First-principles data

compound & space group & system & method & remark & result \\
\hline
Cu₅Bi₂B₄O₁₄ & P1̄ & - & HSE & - & theoretical band gap 3.65 eV \\
Co₃ScSi₇ & R3̄c & - & r²SCAN & - & mean Bader charge (Sc) 1.63 e; mean Bader charge (Co) -0.90 e; mean Bader charge (Si) 0.15 e \\
Li4TcO4 & P-1 & - & r²SCAN & - & Curie Weiss temperature -950 K \\
LaSeF & P63/mmc & holes & r2SCAN+SOC & - & Seebeck coefficient at 300 K (doping 1e+18 per cm³) 520 μV/K; Seebeck coefficient at 300 K (doping 1e+19 per cm³) 325 μV/K; Seebeck coefficient at 300 K (doping 1e+20 per cm³) 147 μV/K; Seebeck coefficient at 300 K (doping 1e+21 per cm³) 43 μV/K \\
Cu2MgO4 & I41/a & N on O's site & r2SCAN with HSE06 band edges & - & transition level above valence band (+1/0) 1.76 eV; transition level below conduction band (+1/0) 0.36 eV \\
WSnCu₆Se₄S₄ & Imm2 & +1.6% (010) biaxial strain & GGA-PBEsol & - & lowest optical phonon at the zone centre (negative if imaginary) 48.70 cm⁻¹ \\
GaCu₂Y₂ & Immm & - & r²SCAN & - & magnetisation 0.076 T; spin polarisation at Fermi level 10 % \\
GeSi₂ & P3m1 & uniaxially strained by -2.4% along [0001] & PBEsol on HSE06 bands+SOC & - & hole mobility at 300 K (along the stress) 6578 cm²/(V s) \\
CrInTe₂ & R3m & - & r2SCAN+rVV10 & - & energy of formation -0.36 eV per atom \\
Ge(SeO3)2 & Pa-3 & - & r²SCAN & - & nearest neighbours (Se–O) 1.71 Å; nearest neighbours (Ge–O) 1.89 Å \\
AlAgGe₂O₆ & C2/c & - & r²SCAN & - & field gradient Vzz (Ge) -4.66 ×10²¹ V/m²; field gradient's asymmetry (Ge) 0.11; quadrupole coupling size (Ge) 22.1 MHz; highest NQR line (Ge) 3.68 MHz \\
YInGa2S6 & C2/c & - & r²SCAN & - & energy of formation -1.16 eV per atom \\
RuFeLaSrO₆ & Pc & - & r2SCAN+U & without LO-TO splitting & top optical phonon 700 cm⁻¹ \\
Ni₃Nb & - & (0001)-cut slab, roughly 13 angstroms thick & HISS & - & theoretical band gap 0.00 eV \\
Zr₂Gd₂O₇ & C2/m & at T = 600 K & r²SCAN & - & lattice thermal conductivity (a) 2.9 W/(m K); lattice thermal conductivity (b) 2.3 W/(m K); lattice thermal conductivity (c) 2.4 W/(m K) \\
Ca2Ag4Ga5 & Immm & - & r²SCAN & - & reflectance (450 nm) 60 %; reflectance (550 nm) 62 %; reflectance (633 nm) 64 %; reflectance (650 nm) 64 % \\
MgCdSe2 & Pmc21 & - & r2SCAN+rVV10 & - & isochoric specific heat at 298 K 0.318 J/(g K) \\
Pd₄YCa₃ & P4/mmm & - & r²SCAN & - & states at the Fermi level 0.33 per eV per atom \\
SnPuRbS₃ & P2₁/m & - & r2SCAN+rVV10 & - & site moments (Pu) 4.72 μB \\
ordered Cd₀.₂Zn₀.₈Te₀.₈Se₀.₂ & Imm2 & - & r²SCAN & - & r2SCAN gap without the coupling 1.59 eV \\
Zn₁₀Ag₂Sc & Fmmm & - & r²SCAN & - & electrons per atom (filled shells, Sc 3d) 2.2; band centre from the Fermi level (filled shells, Sc 3d) -1.39 eV; electrons per atom (filled shells, Ag 4d) 9.8; band centre from the Fermi level (filled shells, Ag 4d) -5.57 eV; electrons per atom (filled shells, Zn 3d) 10; band centre from the Fermi level (filled shells, Zn 3d) -7.68 eV \\
NpHo₂Cs₂Se₆ & C2/m & - & r2SCAN+rVV10 & 4f levels left out & energy above hull 0.0 meV/atom; density 5.78 g/cm³; net moment without 4f moments 0.00 μB per formula unit; formation energy with spin-orbit coupling -1.918 eV/atom \\
PbTiO3 & P21/m & (100) surface, ending in Pb over O & r²SCAN & - & surface energy 0.37 J/m² \\
R3̄c Al₂O₃(0001) on top of P3̄m1 CaMg₂N₂(0001) & - & - & r2SCAN+rVV10 with HSE06 band edges & - & valence offset (film less substrate) -4.68 eV; conduction offset (film less substrate) 0.21 eV \\